Computed values

1. Nb3HfN4 (Pmm2): r2SCAN meta-GGA electronic density of states near the Fermi level (within about 0.2 eV) 0.375 states/eV per atom